First-principles data

We ran r2SCAN+rVV10 with HSE06 band edges on a V_{Te} center in ScCuBaTe₂Se (Cmcm) (defect formation energy minimized over growth conditions) (remark: further charges may be stable) and found that its formation energy with Fermi level at valence band top (charge +2) is 1.70 eV and its formation energy with Fermi level at valence band top (charge 0) is 3.04 eV.